Simulation summary

DFT (PBEsol) predicts that K2PdSe2 (Cmc2_1) has a unit cell volume (Z = 4) of 546.6 Å³.
DFT (PBE) predicts that HfSnO4 (P2_1/m) has a unit-cell volume of 142.4 Å³ and a number of formula units Z of 2.
r2SCAN meta-GGA gives HfTi2Sn3B2O9N2 (P312) a volume of the unit cell of 608.8 Å³ and a number of atoms in the cell of 38.
DFT (PBEsol) gives Cd2ZnSeTe2 (Cmc2_1) a conventional cell volume (Z = 4) of 714.4 Å³.
r2SCAN meta-GGA gives genthelvite (Zn4Be3Si3O12S) a conventional cell volume (Z = 2) of 531.8 Å³.
DFT (PBEsol) gives W4Ni9 (R-3m) a volume of the conventional unit cell (hexagonal axes) of 460.5 Å³ and a number of atoms in the cell of 39.
r²SCAN+D3(BJ) predicts that Ti2STe3 (Pm) has a cell volume of 153.1 Å³ and a number of formula units Z of 1.
DFT-LDA predicts that SnO2 (C2/m) has a volume of the unit cell of 225.0 Å³ and a number of atoms in the cell of 18.
r²SCAN+U gives AlCr3O6 (R3) a volume of the unit cell (hexagonal axes, 30 atoms) of 282.3 Å³ and a volume per atom of 9.410 Å³.
rev-vdW-DF2 gives YPbGe (Pm) a volume of the conventional unit cell (6 atoms) of 153.6 Å³.
r²SCAN+D3 gives orthorhombic HoCoO3 a unit cell volume of 200.0 Å³, a number of atoms in the cell of 20 and a volume per atom of 10.00 Å³.
r2SCAN meta-GGA predicts that InAl3Sb4 (P1) has a conventional cell volume of 246.2 Å³ and a number of formula units Z of 1.
PET-OMAD-S (machine-learned potential) gives TiZr2TaSi4 (Pmm2) a unit-cell volume of 129.6 Å³, a number of atoms in the cell of 8 and a volume per atom of 16.20 Å³.
r2SCAN meta-GGA gives ordered Nb0.75Ta0.25Ru (P4/mmm) a unit cell volume (8 atoms) of 126.9 Å³.
PET-MAD-S 1.6 (machine-learned potential) predicts that La8Pt2Se2TeS3 (C2/m) has a unit cell volume of 894.4 Å³ and a number of formula units Z of 2.
r2SCAN meta-GGA gives CaScAgTe3 (Cmcm) a conventional cell volume (24 atoms) of 675.7 Å³ and a volume per atom of 28.15 Å³.
PET-OMat-S (machine-learned potential) predicts that Hg6S5Te (P3m1) has a volume of the conventional unit cell of 342.0 Å³ and a number of atoms in the cell of 12.
PBE+D3 gives zinc blende BP (F-43m) a volume of the conventional unit cell of 92.56 Å³ and a number of atoms in the cell of 8.
r2SCAN meta-GGA predicts that NaSbO3 (Cmcm) has a cell volume (Z = 4) of 235.6 Å³.
DFT-LDA gives Au2Ag3Cu3 (P4mm) a conventional cell volume (8 atoms) of 114.3 Å³ and a volume per atom of 14.28 Å³.
DFT (PBEsol) predicts that ThPaB4C2 (Pmm2) has a unit-cell volume of 92.16 Å³, a number of formula units Z of 1 and a volume per atom of 11.52 Å³.
DFT (PBE) gives Ba3TaZr2O9 (P4/mmm) a unit cell volume of 222.4 Å³ and a number of formula units Z of 1.
r2SCAN meta-GGA gives RhAu3Cu4 (C2/m) a conventional cell volume of 224.2 Å³, a number of formula units Z of 2 and a volume per atom of 14.02 Å³.
HSE06 hybrid DFT gives GePN3 (Cc) a unit cell volume of 240.2 Å³ and a number of formula units Z of 4.
vdW-DF-C09 predicts that LaNi2Sn (R-3m) has a cell volume V (hexagonal axes, 12 atoms) of 231.7 Å³ and a volume per atom of 19.31 Å³.
DFT (PBEsol) gives InAl2P2As (Imm2) a unit cell volume of 273.1 Å³ and a number of atoms in the cell of 12.
PET-MAD-S 1.6 (machine-learned potential) gives ordered Mg0.5Zn0.5Se0.5S0.5 (I4_1md) a volume of the unit cell (16 atoms) of 293.5 Å³.
DFT (PBEsol) predicts that YGa2 (P6/mmm) has a cell volume V of 60.70 Å³ and a number of formula units Z of 1.
r²SCAN+rVV10 gives La3Y5Se8 (R-3m) a unit cell volume (hexagonal axes, 48 atoms) of 1212 Å³.
r2SCAN meta-GGA gives RhNiIn2 (Fm-3m) a unit-cell volume (16 atoms) of 254.5 Å³ and a volume per atom of 15.91 Å³.
SevenNet-0 (machine-learned potential) predicts that LaZn5 (P6/mmm) has a cell volume of 111.4 Å³, a number of atoms in the cell of 6 and a volume per atom of 18.57 Å³.
r2SCAN meta-GGA gives rock salt ZnO (Fm-3m) a unit-cell volume (Z = 4) of 77.92 Å³.